DFT results

Compound; Symmetry; Method; Energy given off on taking up N2 [eV per molecule]; Mass that the first step takes up as N2 [%]
Sb2Ta; C2/m; r2SCAN; 4.35; 3.3